Simulation summary

Within HSE06, Ni3V2O8 (space group P4332) is found to have a unit cell volume (52 atoms) of 558.0 Å³.
Within PBEsol, RuFe<sub>3</sub>Ca<sub>2</sub>Si<sub>2</sub>P<sub>2</sub> (space group No. 5) is found to have a unit cell volume (Z = 2) of 294.4 Å³ and a volume per atom of 14.72 Å³.
Within N12, Ga<sub>4</sub>In<sub>3</sub>SbAs<sub>6</sub> (space group No. 8) is found to have a volume of the unit cell (Z = 2) of 717.6 Å³ and a volume per atom of 25.63 Å³.
BiBaBSe<sub>4</sub> (space group No. 12) was studied in r2SCAN+rVV10, where its unit cell volume equals 783.7 Å³ and its number of atoms in the cell equals 28.
Within r2SCAN, SnPd<sub>2</sub>Mg (space group No. 225) is found to have a volume of the unit cell (16 atoms) of 267.2 Å³.
PbPdF<sub>6</sub> (space group No. 166) was studied in PET-MAD-S 1.6 (machine-learned potential), where its volume of the unit cell (hexagonal axes, Z = 3) equals 322.8 Å³.
PdSi<sub>3</sub> (space group No. 36) was studied in r2SCAN, where its conventional cell volume (64 atoms) equals 1133 Å³.
Within WC, Al<sub>4</sub>PN<sub>3</sub> (space group No. 215) is found to have a unit cell volume of 101.3 Å³ and a number of formula units Z of 1.
Within rVV10, Ga<sub>3</sub>In<sub>3</sub>SSe<sub>5</sub> (space group No. 8) is found to have a volume of the unit cell (Z = 2) of 665.1 Å³.
MoZr<sub>2</sub>Si<sub>2</sub> (space group No. 127) was studied in OFR2, where its unit cell volume (10 atoms) equals 168.8 Å³.
Within Stillinger-Weber (force field), Cd<sub>3</sub>S<sub>2</sub>Se (space group No. 9) is found to have a unit cell volume (24 atoms) of 618.1 Å³ and a volume per atom of 25.75 Å³.
Within optB88-vdW, Li<sub>3</sub>PTeSe<sub>3</sub> (space group No. 8) is found to have a volume of the unit cell (Z = 2) of 400.3 Å³ and a volume per atom of 25.02 Å³.